Calculated properties

Hf4PtSi5 in Pmmm, no spin by r²SCAN => ρ 10.73 g/cm^3, cohesive energy of the solid 6.24 eV/atom, total density of states (TDOS) at EF 0.337 per eV per atom
ScO2 (scandium dioxide) in C2/m by r2SCAN+rVV10 => ρ 4.07 g/cm^3, signed distance to the hull of all other phases (positive above) 60 meV/atom, cohesive energy of the solid 6.50 eV/atom
MnPo7O16 in C2 by r²SCAN => ρ 8.83 g/cm^3, signed distance to the hull of all other phases (positive above) 47 meV/atom, cohesive energy of the solid 3.82 eV/atom
SnInO2 in R-3m by r²SCAN => ρ 6.98 g/cm^3, signed distance to the hull of all other phases (positive above) 107 meV/atom, cohesive energy of the solid 4.24 eV/atom, total density of states (TDOS) at EF 0.12 per eV per atom
GaMg2LaO5 in P-1 by r²SCAN => ρ 5.16 g/cm^3, cohesive energy of the solid 5.59 eV/atom
melt-quenched amorphous In0.54Ga0.36W0.1O1.65 by r2SCAN+rVV10 (remark: a learned potential made the glass) => mass density 6.406 g/cm^3, Young modulus 104.599 GPa, average cation coordination 5.264, avg. bond length 2.044 Å, formation energy -1.927 eV/atom
melt-quenched amorphous gallium-tellurium (10 at.% Ga and 90 at.% Te) by r2SCAN+rVV10 (remark: a learned potential made the glass) => mass density 5.647 g/cm^3, Young modulus 20.939 GPa, mean coordination number (MCN) 2.563, avg. bond length 2.799 Å, formation energy 0.017 eV/atom
GaAu3Ba2 in Pmm2 by r²SCAN => ρ 9.177 g/cm^3, average nearest-neighbor distance ⟨dNN⟩ 2.915 Å, lattice parameter a 4.380 Å, unit-cell edge length b 4.728 Å, unit cell dimension c 8.173 Å, mean Ba-site bond distance (CN = 12) 3.502 Å
Be4NiCo3 in Im-3m by r²SCAN => ρ 6.62 g/cm^3, signed distance to the hull of all other phases (positive above) 7 meV/atom, cohesive energy of the solid 4.51 eV/atom, total density of states (TDOS) at EF 0.62 per eV per atom
melt-quenched amorphous aluminum zirconium oxynitride (Al0.76Zr0.24O0.81N0.54) by r2SCAN+rVV10 (remark: a learned potential made the glass) => mass density 3.850 g/cm^3, Young modulus 173.141 GPa, average cation coordination 4.607, avg. bond length 1.937 Å, formation energy -2.498 eV/atom
Al2Nb6O11 in C2/m, no spin by r2SCAN+U => ρ 5.80 g/cm^3
AlKGeO4 in I-4 by r²SCAN => ρ 2.992 g/cm^3, average nearest-neighbor distance ⟨dNN⟩ 1.883 Å, lattice parameter a 5.419 Å, unit cell dimension c 7.662 Å, mean Ge-site bond distance (CN = 4) 1.740 Å
GeSi35C36 in P3m1 by r²SCAN => ρ 3.30 g/cm^3, signed distance to the hull of all other phases (positive above) 30 meV/atom, cohesive energy of the solid 6.39 eV/atom
In7AlP8 in F-43m by r²SCAN => ρ 4.47 g/cm^3, signed distance to the hull of all other phases (positive above) 10 meV/atom, cohesive energy of the solid 3.38 eV/atom
amorphous Ge41As20Sb8Te31 by r2SCAN+rVV10 (remark: a learned potential made the glass) => mass density 5.42 g/cm^3
Sn4Pt3MnSr2 in P-4m2 by r²SCAN => ρ 9.16 g/cm^3
ZrGe7 in R-3m by r²SCAN => ρ 6.09 g/cm^3, signed distance to the hull of all other phases (positive above) 350 meV/atom, cohesive energy of the solid 3.99 eV/atom, total density of states (TDOS) at EF 0.44 per eV per atom
TiHfF7 in Amm2 by r2SCAN+U => ρ 4.43 g/cm^3
amorphous Hf40Si32Al28 oxide by r2SCAN+rVV10 (remark: a learned potential made the glass) => mass density 5.525 g/cm^3, Young modulus 111.682 GPa, average cation coordination 5.024, avg. bond length 1.907 Å, formation energy -3.307 eV/atom
LaPtAsO6 in P312 by r²SCAN => ρ 7.182 g/cm^3, average nearest-neighbor distance ⟨dNN⟩ 1.930 Å, lattice parameter a 5.097 Å, unit cell dimension c 5.189 Å, mean As-site bond distance (CN = 6) 1.847 Å
Nb3Ta3Te2 in R-3, superlattice period 2 + 2 by r²SCAN => ρ 12.21 g/cm^3, average nearest-neighbor distance ⟨dNN⟩ 2.708 Å, lattice parameter a 7.451 Å, unit cell dimension c 18.27 Å, average distance between Nb and its 14 nearest neighbours 3.064 Å, average distance between Ta and its 14 nearest neighbours 3.061 Å
Ir3Rh in I4/mmm by r²SCAN => ρ 20.06 g/cm^3, signed distance to the hull of all other phases (positive above) 2 meV/atom, cohesive energy of the solid 6.72 eV/atom, total density of states (TDOS) at EF 0.92 per eV per atom
a-Zr0.55Co0.45 by r²SCAN (remark: a learned potential made the glass) => mass density 7.46 g/cm^3
Pt2TiCaGe in I-4m2 by r²SCAN => ρ 9.634 g/cm^3, average nearest-neighbor distance ⟨dNN⟩ 2.689 Å, lattice parameter a 4.049 Å, unit cell dimension c 11.58 Å, mean Pt-site bond distance (CN = 5) 2.581 Å